Crystal & Symmetry & Functional & Result \\
\hline
CdSn3TeSSe2 & Amm2, orthorhombic & LDA & unit cell volume (16 atoms) 413.2 Å³ \\
RaCaScNbO6 & F-43m, cubic & PBEsol & unit cell volume 540.7 Å³; number of atoms in the cell 40; volume per atom 13.52 Å³ \\
CaMgSn2 & P4/mmm & PBE & unit cell volume 103.6 Å³; number of atoms in the cell 4 \\
Sr2NiIrO6 & Pmn21, orthorhombic & r2SCAN+U & unit cell volume (40 atoms) 489.6 Å³ \\
MgSnPbAs2 & Cm, monoclinic & HSE12s & unit cell volume 255.6 Å³; number of formula units Z 2 \\
Sr(OH)2 & Pnma & PBEsol & unit cell volume 225.4 Å³; number of atoms in the cell 20; volume per atom 11.27 Å³ \\
Ce(SH)2Br & P21/m, monoclinic & r2SCAN & unit cell volume (Z = 2) 242.2 Å³; volume per atom 20.18 Å³ \\
KNa2Sn2I7 & Imm2 & r2SCAN+rVV10 & unit cell volume (24 atoms) 979.4 Å³ \\
HfTiPtSe6 & P3m1 & BEEF-vdW & unit cell volume 230.2 Å³; number of formula units Z 1 \\
Mo5O2S8 & Cmcm, orthorhombic & r2SCAN & unit cell volume (Z = 4) 1084 Å³ \\
NiMo & P4/mmm, tetragonal & PBE & unit cell volume 26.37 Å³; number of formula units Z 1 \\
LiCa3Si2N5 & C2/c & r2SCAN & unit cell volume (88 atoms) 1084 Å³ \\
Cs3Sb2Br9 & P-3m1, trigonal & r2SCAN+rVV10 & unit cell volume 513.1 Å³; number of formula units Z 1 \\
BaZrO3 & I4/mcm, tetragonal & r2SCAN & unit cell volume 297.4 Å³; number of formula units Z 4 \\
MgZrSnO4 & P21/c, monoclinic & r2SCAN+rVV10 & unit cell volume 725.2 Å³; number of formula units Z 8 \\
SrLaIn2As3 & P3m1, trigonal & r2SCAN+rVV10 & unit cell volume 201.0 Å³; number of atoms in the cell 7 \\
CaMgZn2Se4 & Amm2 & PET-OMAD-S (machine-learned potential) & unit cell volume 438.7 Å³; number of atoms in the cell 16 \\
CeCo2B2N & I4/mmm, tetragonal & r2SCAN & unit cell volume 127.0 Å³; number of atoms in the cell 12; volume per atom 10.58 Å³ \\
C22H32N2NiO10 & P1, triclinic & r2SCAN+rVV10 & unit cell volume (67 atoms) 554.8 Å³ \\
CdPb4S5 & I4/mmm, tetragonal & PET-OMAD-S (machine-learned potential) & unit cell volume 494.7 Å³; number of atoms in the cell 20; volume per atom 24.73 Å³ \\
Ta3Ni8Al & R3m, rhombohedral & PBEsol & unit cell volume (hexagonal axes) 441.7 Å³; number of atoms in the cell 36 \\
Ti8C3N2 & C2/m, monoclinic & r2SCAN & unit cell volume 312.9 Å³; number of formula units Z 2 \\
SrZn3Ag2 & P6/mmm, hexagonal & PBEsol & unit cell volume (Z = 1) 114.2 Å³ \\
Co2AlGeSi & P3m1, trigonal & r2SCAN & unit cell volume (Z = 1) 62.95 Å³; volume per atom 12.59 Å³ \\
MnZrN2 & P2/c & r2SCAN & unit cell volume 93.44 Å³; number of atoms in the cell 8 \\
Y2CoAl4Ge2 & I4/mmm, tetragonal & r2SCAN & unit cell volume 329.0 Å³; number of atoms in the cell 18 \\
CaBi2 & Cmcm, orthorhombic & r2SCAN+rVV10 & unit cell volume 366.6 Å³; number of formula units Z 4 \\
GaAl3P3As & R3m, rhombohedral & HISS+SOC & unit cell volume (hexagonal axes) 499.4 Å³; number of formula units Z 3; volume per atom 20.81 Å³ \\
Au3GeBi & Imma, orthorhombic & r2SCAN & unit cell volume 436.6 Å³; number of formula units Z 4; volume per atom 21.83 Å³ \\
In4PSb3 & R3m, rhombohedral & r2SCAN+SOC & unit cell volume (hexagonal axes) 785.8 Å³; number of formula units Z 3 \\
wurtzite AlAs & P63mc & PET-OMat-S+D3(BJ) (machine-learned potential) & unit cell volume 91.02 Å³; number of atoms in the cell 4; volume per atom 22.76 Å³ \\
LaMg2Ni9 & R-3m, rhombohedral & r2SCAN & unit cell volume (hexagonal axes) 482.0 Å³; number of formula units Z 3; volume per atom 13.39 Å³ \\